Task: estimate the r2SCAN meta-GGA result for Mg$_2$Au$_4$ZnAl [R$\bar{3}$m].
Answer: E$_{hull}$ 22 meV/atom, cohesive energy of the solid 3.23 eV/atom, density of states at the Fermi level 0.26 per eV per atom, band-structure Sommerfeld coefficient γ$_{band}$ 4.80 mJ/(mol K²), ρ 11.65 g/cm3 and heat of formation with spin-orbit effects included -0.470 eV/atom